Formula	Symmetry	Functional	Remark	Result
β-NaTiP2O7	-	r2SCAN+U	-	net moment 1.00 μB/formula unit
D03 Fe3Ga	Fm-3m	DFT (LDA)	-	net magnetic moment 5.92 μB per formula unit
Ag2SnTeSe2	Cmc2_1	r2SCAN+rVV10	-	magnetic moment 0.00 μB per formula unit
Cu4WO5	I-4	DFT (r2SCAN)	-	total spin moment per formula unit 0.00 μB
PmH3	Fm-3m	DFT (r2SCAN)	4f moments left out	magnetic moment per formula unit 0.00 μB
BeAuF5	C2/c	r2SCAN+rVV10	the magnetic order is undecided	magnetic moment per formula unit 0.00 μB
AlSiSe3	P-31m	r2SCAN+rVV10	-	magnetic moment per formula unit 0.00 μB
VSnSe4	P2/m	r2SCAN+D3(BJ)	another spin order may be lower	total magnetic moment 1.12 μB/formula unit
AgBaSeF	P4/nmm	r2SCAN+rVV10	-	net moment 0.00 μB per formula unit
Ta2Nb2Fe	I4/mmm	AM05	-	net moment 0.49 μB per formula unit
ZrPd2Be3	P6/mmm	r2SCAN+rVV10	-	net moment 0.00 μB/formula unit
K2Pt2In	C2/m	DFT (r2SCAN)	-	magnetic moment 0.00 μB/formula unit
MgBr2	P-31m	DFT (r2SCAN)	-	magnetic moment 0.00 μB per formula unit
CsCl-type ScAg	-	DFT (r2SCAN)	-	net magnetic moment per formula unit 0.00 μB
LiSr2Pd2	Immm	DFT (r2SCAN)	-	total magnetic moment 0.00 μB per formula unit
MgHfN2	R-3m	DFT (r2SCAN)	-	magnetic moment per formula unit 0.00 μB
PbAu2O5	C2/c	r2SCAN+rVV10	-	magnetic moment per formula unit 0.00 μB
Co3Ge2	P-6m2	DFT (PBE)	other calculations of this phase find no net moment	magnetic moment 1.95 μB per formula unit
Na2Rh3PtB4	C222	DFT (r2SCAN)	-	net moment 0.00 μB per formula unit
MgSi2O5	P-1	r2SCAN+rVV10	-	magnetic moment per formula unit 0.00 μB
YbP	Fm-3m	revPBE+D3	-	net magnetic moment 0.00 μB/formula unit
RbAuSeO4	P2_1/m	r2SCAN+rVV10	-	magnetic moment 0.00 μB per formula unit
Fe2CoPd	Cmmm	BLYP	another spin order may be lower	total spin moment 7.45 μB/formula unit
RbMn2N2	I4/mmm	DFT (r2SCAN)	-	total magnetic moment 0.00 μB/formula unit